LaPRh (I4$_1$md, tetragonal) was studied in r²SCAN, where its density equals 7.35 g/cm³ and its states at Fermi level equals 0.53 per eV per atom.
Within r²SCAN, π-HoBO3 is found to have a density of 6.94 g/cm³ and an energy above competing phases of -74 meV/atom.
CdCl$_3$In (Pm-3m, cubic) was studied in r²SCAN+rVV10, where its density equals 4.06 g/cm³, its energy above competing phases equals 62 meV/atom and its cohesive energy equals 2.79 eV/atom.
Within r²SCAN+rVV10, BrFeO (Pca2$_1$, orthorhombic) is found to have a density of 3.90 g/cm³ and a cohesive energy of 4.29 eV/atom.